Calculated properties

With r²SCAN, we obtain for Co$_{4}$GaSe$_{8}$ (F$\bar{4}$3m) a modulus of rigidity of 18.1 GPa, a Young's modulus of 50.1 GPa, a Poisson's ratio of 0.38, a ρ$_{calc}$ of 6.13 g/cm³, a bulk modulus of elasticity of 71.1 GPa and a universal anisotropy index A^U of 0.14.